Computed values

- cubic cesium hydride (110) grown on rhombohedral RbLuSe₂ (101̄4): r²SCAN+rVV10 work of separation (WoS) 0.47 J m⁻², shortest distance across the interface 2.08 Å, dipole-induced potential shift at the interface -1.44 eV
- Sr₂Ir₄Ga₃Ge (space group P4̄m2, #115): DFT (r2SCAN) occupation n_5d per Ir atom 8.2, band center ε_5d − EF of occupied Ir states -2.46 eV, occupation n_4s per Ga atom 1.3, band center ε_4s − EF of occupied Ga states -6.94 eV, occupation n_4p per Ga atom 2.2, band center ε_4p − EF of occupied Ga states -3.26 eV
- Ba4Zr3O10 (space group I4/mmm): DFT (r2SCAN) Ba-projected mean phonon frequency 98 cm⁻¹, Zr-projected mean phonon frequency 232 cm⁻¹, O-projected mean phonon frequency 348 cm⁻¹
- Fe₂O₂(TeO₃) (space group P2₁/c, #14): Boltzmann equation in the hybrid HSE06 relative coherence contribution to the lattice thermal conductivity at room temperature (BTE, HSE06) 13.76 %, mean relative phonon linewidth at room temperature (BTE, HSE06) 2.58 %
- SrSnSb₂O₈ (space group C2/m, #12): hybrid DFT (HSE06) calculated Eg^dir 3.465 eV
- U₃O₈(OH)₂ (space group P1̄, #2): DFT (r2SCAN) electron effective mass 23.00 m0
- Rh₂ZnIn (space group P4/mmm, #123): DFT (r2SCAN) resistivity–mean free path product along the worst axis 12.9 ×10⁻¹⁶ Ω m²
- MgZnHg2Te4 (space group I-42m), +3% biaxial strain in the (001) plane: DFT (PBEsol) energy relative to the unstrained structure 7.355 meV per atom, mean in-plane stress σ∥ (positive = tensile) 1.192 GPa
- La₂O₂Se (space group P3̄m1, #164), holes: HSE06 with spin–orbit coupling Seebeck coefficient at 900 K and a carrier concentration of 1e+18 cm⁻³ 667 uV/K, Seebeck coefficient at 900 K and a carrier concentration of 1e+19 cm⁻³ 469 uV/K, Seebeck coefficient at 900 K and a carrier concentration of 1e+20 cm⁻³ 276 uV/K, Seebeck coefficient at 900 K and a carrier concentration of 1e+21 cm⁻³ 120 uV/K
- NbV₂ (space group P6₃/mmc, #194): hybrid DFT (HSE06) calculated energy gap 0.00 eV
- BaMnV2O8 (space group P-3): r²SCAN+U shear modulus 37.0 GPa, Young's modulus 85.0 GPa, Poisson's ratio ν 0.15, density 4.16 g cm⁻³, bulk modulus of elasticity 39.0 GPa, universal anisotropic index 0.63
- KSb₂ (space group C2/m, #12): HSE06 with spin–orbit coupling undoped Seebeck coefficient along the best-conducting direction at 600 K -362 uV/K, undoped Seebeck coefficient along the best-conducting direction at 900 K -266 uV/K, undoped Seebeck coefficient along the second-best conducting direction at 600 K -135 uV/K, undoped Seebeck coefficient along the second-best conducting direction at 900 K -50 uV/K, thermopower S at 600 K (undoped, direction of third-highest electrical conductivity) 153 uV/K, thermopower S at 900 K (undoped, direction of third-highest electrical conductivity) 103 uV/K